Simulation summary

## Co<sub>3</sub>Si (001) surface [Pmmm, orthorhombic], slab: large
RPBE results
adsorption energy of N by RPBE: -0.56 eV
adsorption energy of O by RPBE: 0.05 eV
adsorption energy of N less that of O by RPBE: -0.61 eV

## CrMn<sub>2</sub>I<sub>6</sub> [C2/m, monoclinic], +1% biaxial strain in the (001) plane
PBEsol+DMFT results
largest lasting moment of a d shell in the paramagnet: 4.881 μB
largest instantaneous moment of a d shell: 4.893 μB

## Ba<sub>4</sub>Bi<sub>2</sub>O [I4mm, tetragonal], interstitial O, in the growth that favours it most
r2SCAN+rVV10 with HSE06 band edges results
remark: further charges may be stable
formation energy with Fermi level at valence band top (charge 0): 1.98 eV

## AgCuS (010) (Cmcm)/BaTiO<sub>3</sub> (100) (P4mm) interface
r2SCAN+rVV10 with HSE06 band edges results
valence offset (film less substrate): 1.01 eV
conduction offset (film less substrate): -1.15 eV

## Ti<sub>2</sub>Ni<sub>2</sub>Au [P4/mbm, tetragonal]
r²SCAN results
remark: metallic, and in good metals electrons carry most of the heat
bulk over shear modulus: 2.28
longitudinal sound speed: 5.38 km/s
transverse sound speed: 2.83 km/s
mean sound speed: 3.17 km/s
Debye temperature: 392 K
minimum lattice thermal conductivity: 1.1 W/(m K)

## AlBN<sub>2</sub> [P-4m2, tetragonal], neutral vacancy on the Al sublattice, 32-atom cell
DFT-LDA results
remark: doubtful
net spin moment of the cell: 0.234 μB
largest spin moment on one atom: 0.056 μB

## Cs2Ag2US4 [C2/m, No. 12]
r2SCAN+rVV10 results
electron mass (at 2° from a): 2.5 m_e
electron mass (along b): 2.9 m_e
electron mass (at 2° from the normal to the ab plane): 8.5 m_e

## Ni2MnFe [Pmmm]
PBEsol+DMFT results
largest lasting moment of a d shell in the paramagnet: 2.941 μB
largest instantaneous moment of a d shell: 3.268 μB

## Cu<sub>2</sub>BeSiTe<sub>4</sub> [I-4, tetragonal]
r2SCAN with independent particles and HSE06's gap, where absorption reaches 1 per μm results
remark: by direct transitions alone, 0.46 eV above the indirect gap
photon energy at which absorption reaches 1 per μm: 1.81 eV

## MnAl<sub>2</sub>Te<sub>4</sub> [I-4, tetragonal]
r2SCAN+rVV10 results
rms displacement along one axis at 0 K (Mn): 0.052 Å
rms displacement along one axis at 0 K (Al): 0.055 Å
rms displacement along one axis at 0 K (Te): 0.042 Å

## triclinic NdBO<sub>3</sub>
r²SCAN results
vibrational free energy (50 K): 92 meV/atom
vibrational free energy (100 K): 90 meV/atom
vibrational free energy (200 K): 82 meV/atom
vibrational free energy (298 K): 67 meV/atom
vibrational free energy (600 K): -11 meV/atom
vibrational free energy (1000 K): -165 meV/atom

## Pt<sub>5</sub>PbSi [P4/mmm, tetragonal], valence-band holes
r2SCAN + spin-orbit coupling results
remark: The undoped crystal's own electrons and holes change the coefficient by 10 μV/K or more up to 10²¹ per cm³ at 300 K, up to 10²¹ at 600 K and up to 10²¹ at 900 K, and the second set's often at heavier doping and lower temperature too. Those values, of which some even have their sign reversed, hang on the overlap, and on giving electrons and holes the same relaxation time. HSE06 gives these bands no gap
highest power factor over relaxation time (900 K): 0.021 ×10¹⁰ W/(m K² s)

## Ba2MnScTe5 [Cmc2_1, No. 36]
r2SCAN+rVV10 results
highest phonon frequency: 224 cm-1
mean phonon frequency: 103 cm-1
Debye temperature of the mean phonon frequency: 198 K
widest phonon gap: 26 cm-1
zero point energy: 19.2 meV/atom
isochoric specific heat at 298 K: 0.216 J/(g K)

## RhPt3In [Cmcm]
HSE results
theoretical band gap: 0.00 eV

## MnSb<sub>2</sub>O<sub>6</sub>Se [C2/c, monoclinic]
r2SCAN+U results
theoretical least direct gap: 2.41 eV
theoretical band gap with spin-orbit coupling: 2.37 eV

## MnP<sub>2</sub>O<sub>7</sub> [P-1, triclinic], at 600 K
r2SCAN+U results
lattice thermal conductivity within one 100 nm grain (a): 4.3 W/(m K)
lattice thermal conductivity within one 100 nm grain (b): 3.4 W/(m K)
lattice thermal conductivity within one 100 nm grain (c): 2.7 W/(m K)